Compound; Symmetry; measured; Method; Vibrational entropy (50 K) [J/(mol K)]; Vibrational entropy (100 K) [J/(mol K)]; Vibrational entropy (200 K) [J/(mol K)]; Vibrational entropy (298 K) [J/(mol K)]; Vibrational entropy (600 K) [J/(mol K)]; Vibrational entropy (1000 K) [J/(mol K)]
Br8 Ge1 Li6; Fm3̄m, cubic; -; r2SCAN meta-GGA; 90; 243; 460; 602; 856; 1047
P2 Pt1 S6; C2, monoclinic; -; r2SCAN+rVV10; 19.8; 63.9; 152.1; 221.4; 363.6; 474.3
C1 N2 Zr3; Immm, orthorhombic; -; r2SCAN meta-GGA; 3.6; 21.6; 68.4; 110.4; 201.6; 274.8
As4 Ba2 In2 Sr1; C2/m, monoclinic; -; r2SCAN+rVV10; 62.1; 162.0; 297.9; 383.4; 538.2; 652.5
Be1 F4 Li1 Na1; Pnma, orthorhombic; -; r2SCAN meta-GGA; 7.7; 33.6; 92.4; 141.4; 246.4; 331.1
ordered WSe₀.₅S₁.₅; P6̄m2, hexagonal; -; r2SCAN+rVV10; 5.4; 18.9; 48.9; 72.9; 121.2; 158.4
CsCl-type FeCo; -; -; r2SCAN meta-GGA; 1.2; 9.4; 31.0; 48.0; 80.8; 106.0
Be1 O4 Zn3; Pmn2₁, orthorhombic; -; r2SCAN meta-GGA; 8.8; 36.0; 92.8; 144.0; 260.8; 357.6
F6 V1 Zr1; Fm3̄m, cubic; -; r2SCAN+U; 20.0; 64.8; 146.4; 208.8; 335.2; 433.6
Cl1 K1 O4; Pnma, orthorhombic; standard entropy 151 J/(mol K) (orthorhombic); r2SCAN meta-GGA; 23.4; 60.6; 111.6; 148.8; 230.4; 300.0
HfO2; Pbca; HfO2 (monoclinic, P21/c): standard entropy 59.4 J/(mol K) (298 K); r2SCAN meta-GGA; 3.3; 13.2; 36.0; 56.4; 100.8; 137.1
Ba1 F6 Zr1; P2₁/c, monoclinic; -; r2SCAN meta-GGA; 22.4; 64.8; 146.4; 209.6; 337.6; 436.8
Al1 F2 Na5 O8 P2; P3̄, trigonal; -; r2SCAN meta-GGA; 18; 83; 227; 346; 603; 817
D03 TaW₃; -; -; r2SCAN meta-GGA; 8.4; 39.2; 93.6; 130.4; 198.0; 248.8
Ge3 O12 Sb4; I4̄3d, cubic; -; r2SCAN meta-GGA; 40; 127; 293; 424; 707; 937
O5 Ta2; Cmcm, orthorhombic; O5 Ta2 (phase not stated): standard entropy 34.2 cal/(mol K) (298 K); r2SCAN meta-GGA; 11.9; 38.5; 92.4; 138.6; 240.1; 324.1
Mg2Pt; I4/mcm; -; r2SCAN meta-GGA; 9.9; 31.8; 69.9; 96.6; 146.7; 184.5
O6 Ta2 V1; C2/m, monoclinic; -; r2SCAN+U; 11.7; 45.9; 118.8; 180.0; 313.2; 421.2
γ-In₂Se₃; P6₁, hexagonal; In2Se3 (α): standard entropy 203.1 J/(mol K) (298.15 K); r2SCAN+rVV10; 36.5; 87.0; 159.0; 205.5; 291.0; 354.5
Ag2MgF8; P21/c; -; r2SCAN meta-GGA; 29; 86; 194; 277; 450; 586
C2 Cs2 Pt1; P3̄m1, trigonal; -; r2SCAN meta-GGA; 50.5; 97.0; 156.5; 196.5; 273.0; 333.0
Ba2 Cu2 O5; Pna2₁, orthorhombic; -; r2SCAN meta-GGA; 27.0; 74.7; 159.3; 225.9; 364.5; 474.3
LaAsP4; P21/m; -; r2SCAN meta-GGA; 19.2; 55.8; 121.2; 170.4; 267.6; 342.6
chalcopyrite CuGaSe2; I-42d; -; r2SCAN meta-GGA; 18.4; 52.8; 107.2; 144.0; 211.6; 262.4